Computed values

Q: What does r2SCAN+rVV10 give for Ag2Rb2SnTe4 in P2/c?
A: The unit cell volume (18 atoms) is 619.4 Å³.

Task: estimate the PET-OMat-S (machine-learned potential) result for layered LiS2Ti in P-3m1.
Answer: unit cell volume (Z = 1) 63.78 Å³

Q: What does r2SCAN+rVV10 give for FTeV in Cmc21?
A: The unit cell volume is 2686 Å³ and the number of atoms in the cell is 144.

Q: What does DFT (LDA) give for ClLiNY in R3m?
A: The unit cell volume (hexagonal axes) is 185.3 Å³ and the number of atoms in the cell is 12.

Task: estimate the r2SCAN+rVV10 result for CIN2Y in P21/m.
Answer: unit cell volume 210.8 Å³ and number of formula units Z 2

Q: What does r2SCAN+D3(BJ) give for As5In6P in C222?
A: The volume of the unit cell (24 atoms) is 662.8 Å³ and the volume per atom is 27.62 Å³.

Task: estimate the DFT-r2SCAN result for AgBaSr in I4mm.
Answer: unit cell volume (6 atoms) 243.5 Å³

Q: What does DFT-PBEsol give for AgAuZnGeSe4 in I-4?
A: The cell volume V (16 atoms) is 385.8 Å³.